First-principles data

Ru5Pt [P-6m2] by DFT (PBEsol) -> unit cell volume 81.69 Å³, number of atoms in the cell 6, volume per atom 13.62 Å³
Na4AlVO6 [F222] by DFT (PBE) -> unit cell volume 1018 Å³, number of atoms in the cell 96, volume per atom 10.61 Å³
K2TaBr2Cl4 [C2/m] by r2SCAN+rVV10 -> unit cell volume 504.0 Å³, number of formula units Z 2
Sc2InAlN4 [P2/m] by DFT (PBEsol) -> unit cell volume 86.79 Å³, number of formula units Z 1, volume per atom 10.85 Å³
Rb2Zn2O3 [P2_1/c] by vdW-DF3-opt2 -> unit cell volume 222.5 Å³, number of formula units Z 2, volume per atom 15.89 Å³
TiTa6 [R-3] by DFT (PBEsol) -> unit cell volume (hexagonal axes) 367.1 Å³, number of atoms in the cell 21
Nb2GaSn3 [Fdd2] by hybrid DFT (HSE06) -> unit cell volume (Z = 8) 1036 Å³, volume per atom 21.57 Å³
PtNiAl3 [P3m1] by SevenNet-0 (machine-learned potential) -> unit cell volume 75.63 Å³, number of formula units Z 1
PdIn2 [Fm-3m] by DFT (PBEsol) -> unit cell volume 256.7 Å³, number of atoms in the cell 12, volume per atom 21.40 Å³
RbCa2O6I [R-3] by DFT (r2SCAN) -> unit cell volume (hexagonal axes, Z = 3) 472.8 Å³, volume per atom 15.76 Å³
NbW3Se6Te2 [P3m1] by rev-vdW-DF2 -> unit cell volume (12 atoms) 264.7 Å³, volume per atom 22.06 Å³
CdHgSe2 [Pmn2_1] by PET-MAD-S 1.6 (machine-learned potential) -> unit cell volume 234.6 Å³, number of formula units Z 2, volume per atom 29.33 Å³
Mn2Ir4GaGe [R-3m] by DFT (r2SCAN) -> unit cell volume (hexagonal axes, 24 atoms) 333.8 Å³
YAg2BiSe4 [P3m1] by r2SCAN+rVV10 -> unit cell volume (Z = 1) 212.9 Å³
PbTi2HfO6 [P4/mmm] by SevenNet-0 (machine-learned potential) -> unit cell volume (Z = 1) 118.8 Å³, volume per atom 11.88 Å³
ScNiLiAl [F-43m] by BLYP -> unit cell volume (16 atoms) 244.0 Å³